Within GGA-PBEsol, PbSiO3 (Pm-3m, cubic) is found to have a cell volume of 50.87 Å³ and a number of formula units Z of 1.

PtGe2 (Pnnm, orthorhombic) was studied in PET-MAD-S 1.6 (machine-learned potential), where its cell volume (Z = 2) equals 106.9 Å³ and its volume per atom equals 17.81 Å³.

Within PET-MAD-S 1.6 (machine-learned potential), ZnHgSeTe (P3m1, trigonal) is found to have a unit cell volume of 116.1 Å³ and a number of formula units Z of 1.

Rb2PtI5 (Cmmm, orthorhombic) was studied in r2SCAN+rVV10, where its cell volume equals 671.4 Å³ and its number of atoms in the cell equals 16.